[spin-polarised G0W0 from r2SCAN (with r2SCAN+U's spin-orbit coupling added)] calcite-type VBO3, start: r²SCAN: splitting of the conduction edge between the spins by G0W0 from r2SCAN with spin-orbit coupling = 1.32 eV, margin from the conduction edge up to the lowest empty d level by G0W0 from r2SCAN with spin-orbit coupling = 0.00 eV